{"formula": "Sc5InN6", "sg": "C2/m", "xc": "PET-MAD-S 1.6 (machine-learned potential)", "volume of the unit cell (Z = 2) [Å³]": 276.5}
{"formula": "Sr2AgAu4Sb3 (strontium silver gold antimonide)", "sg": "P-4m2", "xc": "PET-MAD-S 1.6 (machine-learned potential)", "volume of the unit cell [Å³]": 247.7, "number of atoms in the cell": 10}